Calculated properties

Calculations on HfTaS₂Se₂ [P2/m] with rev-vdW-DF2 yield a volume of the conventional unit cell of 130.7 Å³, a number of formula units Z of 1 and a volume per atom of 21.79 Å³. Calculations on NaTiTa2O6 [Fm-3m] with GGA-PBEsol yield a volume of the conventional unit cell of 492.4 Å³, a number of atoms in the cell of 40 and a volume per atom of 12.31 Å³. With HSE, we obtain for GeSi₃C₆ [Cm] a volume of the conventional unit cell of 193.0 Å³ and a number of formula units Z of 2. With GGA-PBEsol, we obtain for chalcopyrite CdSnAs₂ a volume of the conventional unit cell of 448.4 Å³ and a number of formula units Z of 4.